Simulation summary

We ran r2SCAN meta-GGA on the Fe-Ni-Zn compound FeNi5Zn2 in I4/mmm and found that its plasma frequency is 3.18 eV, its root-mean-square Fermi velocity is 3.46 ×10⁵ m/s, its product of electrical resistivity ρ and carrier mean free path λ is 19.6 ×10⁻¹⁶ Ω m², its lowest free-carrier plasma energy is 2.43 eV, its max. plasma freq. is 3.50 eV and its resistivity scaling figure of merit ρλ for the best axis is 16.3 ×10⁻¹⁶ Ω m². When NiCuAu4 in C2/m is calculated with r2SCAN meta-GGA, the plasma frequency is 6.44 eV, the root-mean-square Fermi velocity is 8.28 ×10⁵ m/s, the product of electrical resistivity ρ and carrier mean free path λ is 10.9 ×10⁻¹⁶ Ω m², the lowest free-carrier plasma energy is 5.96 eV, the max. plasma freq. is 6.96 eV and the resistivity scaling figure of merit ρλ for the best axis is 9.92 ×10⁻¹⁶ Ω m².